ZnHg3Se2Te2 (Pmm2) | r2SCAN meta-GGA | conventional cell volume: 244.8 Å³ | number of atoms in the cell: 8 | volume per atom: 30.60 Å³
KRbMn2O3 (R-3m) | GGA-PBEsol (remark: not the ground state) | conventional cell volume (hexagonal axes, Z = 3): 490.8 Å³